Simulation summary

Sc3Sn (space group #139), recoil-free γ-ray resonance absorption by tin-119 by DFT (r2SCAN) → isomer shift (IS) at the Sn site relative to CaSnO3 or SnO2 1.63 mm/s, quadrupole splitting ΔEQ of Sn -0.61 mm/s, Vzz(Sn) 7.38 ×10²¹ V/m², Sn-site field-gradient asymmetry parameter 0.00
MgZrSn (space group #129), recoil-free γ-ray resonance absorption by tin-119 by DFT (r2SCAN) → isomer shift (IS) at the Sn site relative to CaSnO3 or SnO2 1.77 mm/s, quadrupole splitting ΔEQ of Sn -0.74 mm/s, Vzz(Sn) 8.95 ×10²¹ V/m², Sn-site field-gradient asymmetry parameter 0.00
BaLaPd4Sn2 (space group #187), recoil-free γ-ray resonance absorption by tin-119 by DFT (r2SCAN) → isomer shift (IS) at the Sn site relative to CaSnO3 or SnO2 1.63 mm/s, quadrupole splitting ΔEQ of Sn -0.94 mm/s, Vzz(Sn) 11.4 ×10²¹ V/m², Sn-site field-gradient asymmetry parameter 0.00
AuSn (space group P21/m), 119Sn Mössbauer spectrum by DFT (r2SCAN) → isomer shift (IS) at the Sn site relative to CaSnO3 or SnO2 2.48 mm/s, quadrupole splitting ΔEQ of Sn 0.45 mm/s, Vzz(Sn) -5.15 ×10²¹ V/m², Sn-site field-gradient asymmetry parameter 0.61